| Formula | Space group | Method | MLIP ratio of the top to the bottom of the first phonon gap (1 if gapless) | Zero-point vibrational energy (ZPVE) from a machine-learning interatomic potential [meV/atom] | Vibrational entropy at 298 K from a machine-learning potential [J/(mol K)] | experiment |
|---|---|---|---|---|---|---|
| KNdO2 | P6_3/mmc, no. 194 | a learned potential, harmonic, on a structure that the potential relaxed and DFT didn't | 1.08 | 43.3 | 108.4 | - |
| AlMo3O6 | R-3, no. 148 | PET-MAD, harmonic, on a structure that the potential relaxed and DFT didn't | 1.03 | 73.4 | 156 | - |
| GdIn3O6 | P2_1/c, no. 14 | PET-OMat, harmonic, on a structure that the potential relaxed and DFT didn't | 1.02 | 54.1 | 233 | - |
| TiBe | Pm-3m, no. 221 | a learned potential, harmonic, on a structure that the potential relaxed and DFT didn't | 1.39 | 63.3 | 37.6 | - |
| Ta2W2B | Cmcm, no. 63 | a learned potential, harmonic, on a structure that the potential relaxed and DFT didn't | 2.24 | 45.7 | 136.0 | - |
| Li2TiS3 | R-3, no. 148 | PET-MAD, harmonic, on a structure that the potential relaxed and DFT didn't | 1 | 43.3 | 154.8 | - |
| Na3C4S | Immm, no. 71 | a learned potential, harmonic, on a structure that the potential relaxed and DFT didn't | 1 | 93.2 | 164.0 | - |
| Cu5Se3 | P42/mnm | PET-MAD, harmonic, on a structure that the potential relaxed and DFT didn't | 1 | 24.4 | 313.6 | - |
| Ni2Mn3O8 | Pmn21 | a learned potential, harmonic, on a structure that the potential relaxed and DFT didn't | 1 | 76.4 | 198 | - |
| LaAg3Sb2 | P4/nmm, no. 129 | PET-MAD, harmonic, on a structure that the potential relaxed and DFT didn't | 1 | 17.6 | 278.4 | - |
| BaCrHfO6 | P-1, no. 2 | PET-MAD, harmonic, on a structure that the potential relaxed and DFT didn't | 1.09 | 67.8 | 207.9 | - |
| TiRu2P3 | P2_1/c, no. 14 | PET-MAD, harmonic, on a structure that the potential relaxed and DFT didn't | 1.05 | 45.4 | 147.6 | - |
| Co5Ge2B | I4/mcm, no. 140 | a learned potential, harmonic, on a structure that the potential relaxed and DFT didn't | 1.15 | 41.9 | 224.0 | - |
| Lu2MoO6 | C2/c | a learned potential, harmonic, on a structure that the potential relaxed and DFT didn't | 1.07 | 67.8 | 184.5 | - |
| indium monosulfide (InS) | Pnnm, no. 58 | a learned potential, harmonic, on a structure that the potential relaxed and DFT didn't | 1.24 | 34.3 | 67.4 | standard entropy 67 J/(mol K) (298.15 K) |
| AgTiVO5 | Pnma, no. 62 | PET-MAD, harmonic, on a structure that the potential relaxed and DFT didn't | 1.36 | 64.0 | 184.8 | - |
| Nb3S2 | I4/mmm | a learned potential, harmonic, on a structure that the potential relaxed and DFT didn't | 1 | 40.1 | 136.0 | - |
| Ga4V2O11 | P213 | a learned potential, harmonic, on a structure that the potential relaxed and DFT didn't | 1.02 | 75.9 | 338 | - |
| La2WO5(O2) | P3, no. 143 | PET-MAD, harmonic, on a structure that the potential relaxed and DFT didn't | 1.13 | 63.1 | 223 | - |
| LaBiSbO6 | P2_1/c, no. 14 | PET-MAD, harmonic, on a structure that the potential relaxed and DFT didn't | 1.01 | 60.8 | 198.9 | - |
| MoSi7Se8S7F | P1 | a learned potential, harmonic, on a structure that the potential relaxed and DFT didn't | 1.13 | 48.6 | 679 | - |
| Zn2AuSbO6 | Pbam | PET-MAD, harmonic, on a structure that the potential relaxed and DFT didn't | 1.07 | 64.8 | 213 | - |
| La2Mg3N4 | P6_3/mmc, no. 194 | PET-MAD, harmonic, on a structure that the potential relaxed and DFT didn't | 1.16 | 54.3 | 202.5 | - |
| Na4SrFe3P4O16 | Pm, no. 6 | a learned potential, harmonic, on a structure that the potential relaxed and DFT didn't | 1.02 | 80.4 | 543 | - |